formula & symmetry & system & functional & result \\
\hline
cesium tin(IV) iodide double perovskite & - & valence-band holes & HSE06 + SOC & Seebeck coefficient α for a doping density of 1e+18/cm³ at 300 K 529 uV/K; Seebeck coefficient α for a doping density of 1e+19/cm³ at 300 K 333 uV/K; Seebeck coefficient α for a doping density of 1e+20/cm³ at 300 K 155 uV/K; Seebeck coefficient α for a doping density of 1e+21/cm³ at 300 K 67 uV/K \\
lutetium pyrogermanate & #2 & - & r2SCAN meta-GGA & E above hull 46 meV atom⁻¹; energy of cohesion 6.09 eV atom⁻¹; volumetric mass density 7.48 g cm⁻³ \\